Calculated properties

Q: What does r2SCAN+rVV10 give for SrSb [P-62m, hexagonal]?
A: The phonon free energy F_ph(50 K) is 18 meV atom⁻¹, the phonon free energy F_ph(100 K) is 10 meV atom⁻¹, the phonon free energy F_ph(200 K) is -19 meV atom⁻¹, the phonon free energy F_ph(298 K) is -60 meV atom⁻¹, the phonon free energy F_ph(600 K) is -230 meV atom⁻¹ and the phonon free energy F_ph(1000 K) is -515 meV atom⁻¹.

Task: estimate the r2SCAN+U+rVV10 result for FeUCl6 [C2/m].
Answer: intralayer hole effective mass 16 m_0, m_dh* 13 m_0, VB effective density of states at 300 K 1.2e+21 cm⁻³, energy offset ΔE to the next same-spin valence band 0.00 eV and energy distance to the opposite-spin VBM 1.38 eV

Task: estimate the GGA-PBEsol result for SbPSe [P4/nmm, tetragonal].
Answer: ρ 5.947 g/cm³, mean nearest-neighbour (NN) spacing 2.758 Å, a 3.624 Å, c-axis lattice parameter 9.850 Å and avg. NN distance at the Sb site (9 neighbors) 3.003 Å

Task: estimate the r2SCAN meta-GGA result for Ni3CuAl2 [Cmmm, orthorhombic].
Answer: mean Ni Bader volume 14.8 Å³, mean Cu Bader volume 12.6 Å³ and mean Al Bader volume 5.9 Å³

Q: What does r2SCAN meta-GGA give for Zr3Ti3Ga2Si [P-62m, hexagonal]?
A: The electronic density of states at the Fermi level N(E_F) is 0.84 per eV per atom.

Q: What does HSE06 hybrid DFT give for Cd2ZnSe2Te [I-4m2]?
A: The calculated electronic band gap is 1.5 eV.

Task: estimate the r2SCAN+U result for Sr3TiVO7 [I4mm, tetragonal].
Answer: m_e* (∥ ab) 1.6 m_0 and electron effective mass along c 2.6 m_0

Task: estimate the r2SCAN meta-GGA result for Sc4HfCo5 [P4/mmm].
Answer: Sc 3d PDOS at E_F (states/eV/Sc atom) 0.27, Hf 5d PDOS at E_F (states/eV/Hf atom) 0.37 and Co 3d PDOS at E_F (states/eV/Co atom) 0.16